At the HSE06 level, a pair made of Cd replacing Ga and Al replacing Ga in wurtzite GaN (space group P6$_{3}$mc) shows a transition level above valence band (0/-1) of 0.47 eV and a transition level below conduction band (0/-1) of 2.73 eV.
At the HSE06 level, a pair made of a missing W atom and Ta replacing W in tungstenite (WS$_{2}$) (space group P6$_{3}$/mmc) (remark: Ta_W–v_W(-3) may not be converged) shows a transition level above valence band (-2/-3) of 1.29 eV and a transition level below conduction band (-2/-3) of 0.22 eV.
According to PBE0, a pair made of a missing B atom and Mg replacing B in BN (space group F$\bar{4}$3m) (remark: Mg_B–v_B(0) can rearrange into a lower defect; Mg_B–v_B can rearrange into a lower defect) has a transition level above valence band (0/-1) of 2.17 eV.
According to DD-RSH-CAM, N replacing S in Ag$_{5}$LaBa$_{2}$S$_{6}$ (space group C2/m) (site multiplicity 4, Wyckoff letter i, coordinates 0.13, 0, 0.45) has a transition level above valence band (+1/-1) of 0.85 eV and a transition level below conduction band (+1/-1) of 1.81 eV.
According to r²SCAN with HSE06 band edges, an As antisite on the Ga site in ordered Ga$_{0.25}$Al$_{0.75}$As (space group P$\bar{4}$3m) has a transition level above valence band (+2/+1) of 0.52 eV, a transition level below conduction band (+2/+1) of 1.38 eV, a transition level above valence band (+1/0) of 0.98 eV and a transition level below conduction band (+1/0) of 0.92 eV.
At the HSE06 level, Co replacing Mo in MoErO$_{4}$F (space group P2$_{1}$/c) (remark: 4f levels left out) shows a transition level above valence band (+1/0) of 0.88 eV, a transition level below conduction band (+1/0) of 4.36 eV, a transition level above valence band (0/-1) of 1.83 eV, a transition level below conduction band (0/-1) of 3.41 eV, a transition level above valence band (-1/-2) of 2.43 eV and a transition level below conduction band (-1/-2) of 2.81 eV.
According to r²SCAN with HSE06 band edges, a Zn interstitial in ordered Cd$_{0.75}$Zn$_{0.25}$O (space group Pmn2$_{1}$) (remark: further charges may be stable) has a transition level above valence band (+2/+1) of 1.26 eV, a transition level below conduction band (+2/+1) of 0.05 eV, a transition level above valence band (+1/0) of 1.29 eV and a transition level below conduction band (+1/0) of 0.01 eV.
According to r²SCAN with HSE06 band edges, the point defect S_Si in Ag2BeSiS4 (space group I-4) has a transition level above valence band (-1/-2) of 1.89 eV, a transition level below conduction band (-1/-2) of 1.49 eV, a transition level above valence band (-2/-4) of 2.79 eV and a transition level below conduction band (-2/-4) of 0.59 eV.
At the r²SCAN+rVV10 with HSE06 band edges level, Co replacing Zn in ZnTe (space group P6$_{3}$mc) (on the 2b lattice site, (x, y, z) = (1/3, 2/3, 0.12)) (remark: further charges may be stable) shows a transition level above valence band (0/-1) of 1.39 eV and a transition level below conduction band (0/-1) of 0.94 eV.
According to DD-RSH-CAM, a Zn antisite on the S site in ordered Mg$_{0.5}$Zn$_{0.5}$S (space group P$\bar{4}$m2) has a transition level above valence band (+1/0) of 3.27 eV, a transition level below conduction band (+1/0) of 1.45 eV, a transition level above valence band (0/-1) of 3.96 eV, a transition level below conduction band (0/-1) of 0.75 eV, a transition level above valence band (-1/-2) of 4.67 eV and a transition level below conduction band (-1/-2) of 0.04 eV.
According to r²SCAN with HSE06 band edges, Al replacing Be in zinc blende BeS (space group F$\bar{4}$3m) has a transition level above valence band (+1/0) of 3.99 eV and a transition level below conduction band (+1/0) of 0.10 eV.
At the HSE06 level, In replacing Cd in ordered Mg$_{0.4}$Cd$_{0.6}$Se (space group I$\bar{4}$m2) (4e Wyckoff site, (x, y, z) = (0, 0, 0.2)) shows a transition level above valence band (+1/0) of 2.22 eV and a transition level below conduction band (+1/0) of 0.03 eV.
According to PBE0, a pair made of interstitial O and a missing Si atom in β-Si$_{3}$N$_{4}$ (remark: v_Si–O_i(-1) can rearrange into a lower defect; v_Si–O_i(-2) can rearrange into a lower defect; v_Si–O_i can rearrange into a lower defect) has a transition level above valence band (-1/-2) of 2.85 eV.
At the HSE06 level, Br replacing Se in GeIrSe (space group P2$_{1}$) (site at 0.34 0.26 0.94, multiplicity 2, Wyckoff letter a) shows a transition level above valence band (+1/0) of 0.79 eV, a transition level below conduction band (+1/0) of 0.56 eV, a transition level above valence band (0/-1) of 0.91 eV and a transition level below conduction band (0/-1) of 0.44 eV.
According to HSE06, Zn on Ga's site next to a vacancy of Ga in CuAu-I ordered InGaAs2 (space group P-4m2) (an ordered alloy) (remark: Zn_Ga–v_Ga(-2) is lower with its parts further apart; the host may rearrange around Zn_Ga–v_Ga(-2); Zn_Ga–v_Ga can rearrange into a lower defect; at or just beyond a band edge in HSE06) has a transition level above valence band (-2/-3) of 0.64 eV and a transition level below conduction band (-2/-3) of -0.01 eV.
According to r²SCAN+rVV10 with HSE06 band edges, F replacing Te in ordered Mg$_{0.5}$Zn$_{0.5}$Te (space group P$\bar{4}$m2) has a transition level above valence band (+1/-1) of 1.74 eV and a transition level below conduction band (+1/-1) of 0.80 eV.